Simulation summary

We ran HSE06 + SOC on mobile holes (h⁺) in AgAlSiTe4 (space group I-4) and found that its thermoelectric power at 900 K and a carrier density of 1e+18 cm⁻³ is 673 uV/K, its thermoelectric power at 900 K and a carrier density of 1e+19 cm⁻³ is 476 uV/K, its thermoelectric power at 900 K and a carrier density of 1e+20 cm⁻³ is 289 uV/K and its thermoelectric power at 900 K and a carrier density of 1e+21 cm⁻³ is 132 uV/K. When RbFeF4 (space group Pmmn) is calculated with r2SCAN+U, the hull distance is 0.0 meV/atom and the density ρ is 3.94 g/cc. We ran DFT (r2SCAN) on Sc2Hf3Zr2 (space group C2/m) and found that its N(EF) with SOC is 0.90 per eV per atom and its atomisation energy per atom including spin-orbit effects is 5.27 eV atom⁻¹. When SrZnAsH (space group P4/nmm) is calculated with r2SCAN + SOC, the spin-orbit split-off energy is 0.26 eV, the spin splitting of the valence band is 0.00 meV, the linear spin-splitting coefficient for holes is 0.00 eV Å, the SOC-induced conduction-band spin splitting is 0.00 meV and the spin-splitting coefficient α for conduction electrons is 0.00 eV Å. When SnGeTe3 (space group P-31m) is calculated with r2SCAN+rVV10, the exfoliation energy per unit area is 20.1 meV Å⁻², the E_exfol/atom is 89 meV/atom, the exfoliation energy E_exf referenced to a more stable stacking sequence is 20.6 meV Å⁻², the monolayer density of states at the Fermi level is 0.39 per eV per atom and the monolayer WF is 4.96 eV. We ran DFT (r2SCAN) on the (2 0 -1) surface plane of Ga4NbO8 (space group C2/m) (O termination above Ga) and found that its direction-averaged surface stress (tensile positive) is 1.7 N/m. When Pt3TeS8 (space group R-3m) is calculated with r2SCAN+rVV10, the exfoliation energy per unit area is 18.7 meV Å⁻², the E_exfol/atom is 69 meV/atom and the exfoliation energy E_exf referenced to a more stable stacking sequence is 20.4 meV Å⁻². We ran r2SCAN+U shifted to the HSE06 gap on YMoF6 (space group R-3) and found that its refractive index extrapolated to infinite wavelength is 1.49, its clamped-ion dielectric permittivity ε(∞) is 2.22, its 589 nm refractive index is 1.50, its optical anisotropy Δn in the long-wavelength limit is 0.003, its optical anisotropy Δn (589 nm) is 0.003 and its Abbe coefficient is 51. We ran rVV10 on tetragonal pentaerythritol (C5H12O4) (at 4 GPa) and found that its hole effective mass (harmonic mean over directions) is 2.183 m_0. We ran SevenNet-l3i5 (machine-learned potential) on Ti3Au2 (space group I4/mmm) (remark: doubtful: it relaxed to a cell whose proportions differ from the given one's by over 8%) and found that its K0 is 109 GPa. When YCoTiI7 (space group P-1) is calculated with r2SCAN+U+rVV10, the density ρ is 4.55 g/cc and the signed distance to the hull of all other phases (positive above) is 61 meV/atom. We ran DFT (PBEsol) on AcAg2BS4 (space group I222) (uniaxial strain ε = -3.6% along [100]) and found that its V/N is 19.2 Å3/atom. We ran r2SCAN+rVV10 on a self-trapped electron polaron in β-V2O5 (remark: no self-trapped carrier was found) and found that its polaron binding energy is 0.00 eV. We ran r2SCAN+rVV10 on CsLa2YTe4 (space group R-3m) and found that its V/N is 36.5 Å3/atom. When TiCo4Pt (space group F-43m) (biaxially strained by -1.5% in the (111) plane) is calculated with DFT-LDA, the V/N is 11.3 Å3/atom. We ran DFT (r2SCAN) on LaYZn2As2O2 (space group P4mm) (calculated at 300 K) and found that its 50% thermal conductivity accumulation frequency at 100 nm grain size is 76 cm^-1 and its 90% thermal conductivity accumulation frequency at 100 nm grain size is 379 cm^-1. When α-ThSi2-type YbSi2 is calculated with DFT (r2SCAN), the K0 is 71 GPa. We ran DFT (r2SCAN) on Mn23C6 (space group Fm-3m) and found that its upper limit of the phonon spectrum is 541 cm^-1, its mean vibrational frequency is 272 cm^-1, its Debye temperature from the mean lattice vibrational frequency is 522 K, its maximum phonon gap is 66 cm^-1, its zero-point energy is 50.6 meV/atom and its specific isochoric heat capacity cv at T = 298 K is 0.463 kJ/(kg K). When the (3 1 -3) surface plane of SnNb5Se8 (space group C2/m) (Nb (out of NbSe2) termination above Se, Se, 2 Se (out of NbSe2) and SnNb3) is calculated with DFT (r2SCAN), the direction-averaged surface stress (tensile positive) is 0.3 N/m. When Cs2TiI4Cl2 (space group C2/m) is calculated with r2SCAN+rVV10, the shortest Ti–Cl bond length is 2.31 Å, the shortest Ti–I bond length is 2.78 Å and the shortest Cs–Cl bond length is 3.59 Å. We ran r2SCAN+rVV10 with HSE06 band edges on interstitial Te in Zn3TeSe2 (space group Cc) (in the growth that favours it most) and found that its energy of formation for net charge +2 with the electron chemical potential at the VBM is 2.39 eV and its energy of formation for net charge +1 with the electron chemical potential at the VBM is 2.63 eV. When ScNi2Si2 (space group I4/mmm) is calculated with DFT (r2SCAN), the phonon energy at 50% accumulation of the 77 K electrical resistivity is 18 meV. We ran hybrid DFT (HSE06) on the XPS N 1s signal of C16H12CoN2O6 (space group P21/c) and found that its binding energy relative to the valence band maximum is 396.17 eV. When the (1 0 0) surface plane of CoSn2O5 (space group Cmcm) (CoSn2O5 termination above CoSn2O5) is calculated with r2SCAN+U, the Co magnetic moment (topmost sites, within atomic spheres) is 2.55 Bohr magnetons.